Calculated properties

Cu2HgSiTeS3 (space group Cm); r2SCAN meta-GGA; vibrational entropy (50 K) 48.0 J/(mol K); vibrational entropy (100 K) 111.2 J/(mol K); vibrational entropy (200 K) 210.4 J/(mol K); vibrational entropy (298 K) 280.0 J/(mol K); vibrational entropy (600 K) 412.8 J/(mol K); vibrational entropy (1000 K) 512.8 J/(mol K)
SrNiPuO6 (space group C2/c); r2SCAN+U; vibrational entropy (50 K) 17.1 J/(mol K); vibrational entropy (100 K) 54.0 J/(mol K); vibrational entropy (200 K) 130.5 J/(mol K); vibrational entropy (298 K) 195.3 J/(mol K); vibrational entropy (600 K) 333.0 J/(mol K); vibrational entropy (1000 K) 442.8 J/(mol K)
Gd2HfO5 (space group Pnma); r2SCAN meta-GGA; vibrational entropy (50 K) 13.6 J/(mol K); vibrational entropy (100 K) 50.4 J/(mol K); vibrational entropy (200 K) 122.4 J/(mol K); vibrational entropy (298 K) 180.8 J/(mol K); vibrational entropy (600 K) 304.0 J/(mol K); vibrational entropy (1000 K) 402.4 J/(mol K)
scandium arsenide Sc3As2 (space group Pnma); r2SCAN meta-GGA; vibrational entropy (50 K) 9.5 J/(mol K); vibrational entropy (100 K) 42.5 J/(mol K); vibrational entropy (200 K) 106.0 J/(mol K); vibrational entropy (298 K) 150.5 J/(mol K); vibrational entropy (600 K) 234.5 J/(mol K); vibrational entropy (1000 K) 297.5 J/(mol K)
AlAsO4 (space group I-4); r2SCAN meta-GGA; vibrational entropy (50 K) 10.2 J/(mol K); vibrational entropy (100 K) 30.0 J/(mol K); vibrational entropy (200 K) 70.8 J/(mol K); vibrational entropy (298 K) 105.6 J/(mol K); vibrational entropy (600 K) 187.2 J/(mol K); vibrational entropy (1000 K) 257.4 J/(mol K)
Cu2FeAsO6 (space group P1); r2SCAN+U; vibrational entropy (50 K) 7 J/(mol K); vibrational entropy (100 K) 37 J/(mol K); vibrational entropy (200 K) 112 J/(mol K); vibrational entropy (298 K) 180 J/(mol K); vibrational entropy (600 K) 330 J/(mol K); vibrational entropy (1000 K) 451 J/(mol K)
lanthanum manganese gallium oxide La2MnGaO6 (space group P21/c); r2SCAN+U; vibrational entropy (50 K) 14 J/(mol K); vibrational entropy (100 K) 55 J/(mol K); vibrational entropy (200 K) 143 J/(mol K); vibrational entropy (298 K) 217 J/(mol K); vibrational entropy (600 K) 372 J/(mol K); vibrational entropy (1000 K) 495 J/(mol K)
monoclinic NbTe2 (space group C2/m); r2SCAN+rVV10; vibrational entropy (50 K) 15.9 J/(mol K); vibrational entropy (100 K) 44.7 J/(mol K); vibrational entropy (200 K) 87.9 J/(mol K); vibrational entropy (298 K) 115.8 J/(mol K); vibrational entropy (600 K) 167.1 J/(mol K); vibrational entropy (1000 K) 204.9 J/(mol K)
iron niobium sulfide FeNbS5 (space group P21/m); r2SCAN+rVV10; vibrational entropy (50 K) 13.3 J/(mol K); vibrational entropy (100 K) 49.0 J/(mol K); vibrational entropy (200 K) 124.6 J/(mol K); vibrational entropy (298 K) 182.7 J/(mol K); vibrational entropy (600 K) 296.8 J/(mol K); vibrational entropy (1000 K) 384.3 J/(mol K)
trigonal K2GeF6; r2SCAN meta-GGA; vibrational entropy (50 K) 26.1 J/(mol K); vibrational entropy (100 K) 79.2 J/(mol K); vibrational entropy (200 K) 171.9 J/(mol K); vibrational entropy (298 K) 242.1 J/(mol K); vibrational entropy (600 K) 384.3 J/(mol K); vibrational entropy (1000 K) 495.0 J/(mol K)
NaVO2 (space group C2/m); r2SCAN+U; vibrational entropy (50 K) 1.6 J/(mol K); vibrational entropy (100 K) 11.2 J/(mol K); vibrational entropy (200 K) 41.2 J/(mol K); vibrational entropy (298 K) 69.6 J/(mol K); vibrational entropy (600 K) 130.4 J/(mol K); vibrational entropy (1000 K) 179.6 J/(mol K)
radium iron selenide RaFe2Se4 (space group I4/m); r2SCAN+rVV10; vibrational entropy (50 K) 53.9 J/(mol K); vibrational entropy (100 K) 121.8 J/(mol K); vibrational entropy (200 K) 218.4 J/(mol K); vibrational entropy (298 K) 282.8 J/(mol K); vibrational entropy (600 K) 401.1 J/(mol K); vibrational entropy (1000 K) 489.3 J/(mol K)
MoPO4 (space group Cmcm); r2SCAN+U; vibrational entropy (50 K) 3.6 J/(mol K); vibrational entropy (100 K) 18.6 J/(mol K); vibrational entropy (200 K) 55.2 J/(mol K); vibrational entropy (298 K) 88.8 J/(mol K); vibrational entropy (600 K) 169.2 J/(mol K); vibrational entropy (1000 K) 238.2 J/(mol K)
yttrium copper selenide YCuSe2 (space group P3m1); r2SCAN meta-GGA; vibrational entropy (50 K) 18.4 J/(mol K); vibrational entropy (100 K) 56.8 J/(mol K); vibrational entropy (200 K) 114.4 J/(mol K); vibrational entropy (298 K) 151.6 J/(mol K); vibrational entropy (600 K) 220.0 J/(mol K); vibrational entropy (1000 K) 270.4 J/(mol K)
RbIO2F2 (space group Pca21); r2SCAN meta-GGA; vibrational entropy (50 K) 35.4 J/(mol K); vibrational entropy (100 K) 81.0 J/(mol K); vibrational entropy (200 K) 148.2 J/(mol K); vibrational entropy (298 K) 196.2 J/(mol K); vibrational entropy (600 K) 290.4 J/(mol K); vibrational entropy (1000 K) 364.2 J/(mol K)
La2PdO4 (space group P4/ncc); r2SCAN meta-GGA; vibrational entropy (50 K) 16.8 J/(mol K); vibrational entropy (100 K) 51.8 J/(mol K); vibrational entropy (200 K) 119.7 J/(mol K); vibrational entropy (298 K) 173.6 J/(mol K); vibrational entropy (600 K) 284.2 J/(mol K); vibrational entropy (1000 K) 371.0 J/(mol K)
AgPSe3 (space group C2/m); r2SCAN+rVV10; vibrational entropy (50 K) 41.0 J/(mol K); vibrational entropy (100 K) 89.0 J/(mol K); vibrational entropy (200 K) 156.0 J/(mol K); vibrational entropy (298 K) 200.5 J/(mol K); vibrational entropy (600 K) 284.0 J/(mol K); vibrational entropy (1000 K) 347.0 J/(mol K)
La2SeSF2 (space group P4mm); r2SCAN meta-GGA; vibrational entropy (50 K) 16.8 J/(mol K); vibrational entropy (100 K) 60.0 J/(mol K); vibrational entropy (200 K) 137.4 J/(mol K); vibrational entropy (298 K) 190.8 J/(mol K); vibrational entropy (600 K) 291.6 J/(mol K); vibrational entropy (1000 K) 367.2 J/(mol K)
intermetallic CoNi7 (space group P-6m2); r2SCAN meta-GGA; vibrational entropy (50 K) 11.2 J/(mol K); vibrational entropy (100 K) 58.4 J/(mol K); vibrational entropy (200 K) 156.8 J/(mol K); vibrational entropy (298 K) 227.2 J/(mol K); vibrational entropy (600 K) 360.8 J/(mol K); vibrational entropy (1000 K) 461.6 J/(mol K)
MgGe(BO3)2 (space group R-3); r2SCAN meta-GGA; vibrational entropy (50 K) 2 J/(mol K); vibrational entropy (100 K) 15 J/(mol K); vibrational entropy (200 K) 62 J/(mol K); vibrational entropy (298 K) 112 J/(mol K); vibrational entropy (600 K) 238 J/(mol K); vibrational entropy (1000 K) 351 J/(mol K)
CsCl-type TlI (space group Pm-3m); r2SCAN+rVV10; vibrational entropy (50 K) 44.4 J/(mol K); vibrational entropy (100 K) 76.2 J/(mol K); vibrational entropy (200 K) 110.0 J/(mol K); vibrational entropy (298 K) 129.8 J/(mol K); vibrational entropy (600 K) 164.6 J/(mol K); vibrational entropy (1000 K) 190.0 J/(mol K); vs expt.: TlI (orthorhombic, Cmcm): standard entropy 128 J/(mol K) (298 K)
BaMg2O3 (space group Immm); r2SCAN meta-GGA; vibrational entropy (50 K) 8.4 J/(mol K); vibrational entropy (100 K) 29.4 J/(mol K); vibrational entropy (200 K) 78.6 J/(mol K); vibrational entropy (298 K) 121.8 J/(mol K); vibrational entropy (600 K) 214.2 J/(mol K); vibrational entropy (1000 K) 288.0 J/(mol K)
nickel chromium selenide NiCr2Se4 (space group C2/m); r2SCAN meta-GGA; vibrational entropy (50 K) 18.2 J/(mol K); vibrational entropy (100 K) 70.0 J/(mol K); vibrational entropy (200 K) 162.4 J/(mol K); vibrational entropy (298 K) 225.4 J/(mol K); vibrational entropy (600 K) 343.7 J/(mol K); vibrational entropy (1000 K) 431.9 J/(mol K)
Sc5Sb4S (space group I4/mmm); r2SCAN meta-GGA; vibrational entropy (50 K) 41 J/(mol K); vibrational entropy (100 K) 125 J/(mol K); vibrational entropy (200 K) 262 J/(mol K); vibrational entropy (298 K) 353 J/(mol K); vibrational entropy (600 K) 522 J/(mol K); vibrational entropy (1000 K) 649 J/(mol K)
Ho3GaO6 (space group Cmc21); r2SCAN meta-GGA; vibrational entropy (50 K) 15 J/(mol K); vibrational entropy (100 K) 56 J/(mol K); vibrational entropy (200 K) 140 J/(mol K); vibrational entropy (298 K) 212 J/(mol K); vibrational entropy (600 K) 364 J/(mol K); vibrational entropy (1000 K) 486 J/(mol K)
AlB2-type MgB2 (space group P6/mmm); r2SCAN meta-GGA; vibrational entropy (50 K) 0.3 J/(mol K); vibrational entropy (100 K) 3.6 J/(mol K); vibrational entropy (200 K) 18.0 J/(mol K); vibrational entropy (298 K) 34.2 J/(mol K); vibrational entropy (600 K) 75.0 J/(mol K); vibrational entropy (1000 K) 110.1 J/(mol K); vs expt.: standard entropy 8.6 cal/(mol K) (298 K)
CaNi(CO3)2 (space group R-3); r2SCAN+U; vibrational entropy (50 K) 8 J/(mol K); vibrational entropy (100 K) 37 J/(mol K); vibrational entropy (200 K) 103 J/(mol K); vibrational entropy (298 K) 159 J/(mol K); vibrational entropy (600 K) 286 J/(mol K); vibrational entropy (1000 K) 397 J/(mol K)
intermetallic CaPdIn2 (space group Cmcm); r2SCAN meta-GGA; vibrational entropy (50 K) 22.8 J/(mol K); vibrational entropy (100 K) 66.0 J/(mol K); vibrational entropy (200 K) 126.4 J/(mol K); vibrational entropy (298 K) 164.4 J/(mol K); vibrational entropy (600 K) 233.2 J/(mol K); vibrational entropy (1000 K) 284.0 J/(mol K)
HfNiSi (space group F-43m); r2SCAN meta-GGA; vibrational entropy (50 K) 5.1 J/(mol K); vibrational entropy (100 K) 21.0 J/(mol K); vibrational entropy (200 K) 54.3 J/(mol K); vibrational entropy (298 K) 79.5 J/(mol K); vibrational entropy (600 K) 129.0 J/(mol K); vibrational entropy (1000 K) 166.5 J/(mol K)
gadolinium zinc titanium oxide Gd2ZnTiO6 (space group P21/c); r2SCAN meta-GGA; vibrational entropy (50 K) 16 J/(mol K); vibrational entropy (100 K) 57 J/(mol K); vibrational entropy (200 K) 143 J/(mol K); vibrational entropy (298 K) 216 J/(mol K); vibrational entropy (600 K) 370 J/(mol K); vibrational entropy (1000 K) 492 J/(mol K)
NaCd2Zn2P3 (space group R-3m); r2SCAN meta-GGA; vibrational entropy (50 K) 40.0 J/(mol K); vibrational entropy (100 K) 107.2 J/(mol K); vibrational entropy (200 K) 212.0 J/(mol K); vibrational entropy (298 K) 284.0 J/(mol K); vibrational entropy (600 K) 418.4 J/(mol K); vibrational entropy (1000 K) 519.2 J/(mol K)
thallium beryllium fluoride Tl2BeF4 (space group Pnma); r2SCAN meta-GGA; vibrational entropy (50 K) 65.1 J/(mol K); vibrational entropy (100 K) 126.7 J/(mol K); vibrational entropy (200 K) 207.2 J/(mol K); vibrational entropy (298 K) 262.5 J/(mol K); vibrational entropy (600 K) 371.7 J/(mol K); vibrational entropy (1000 K) 457.8 J/(mol K)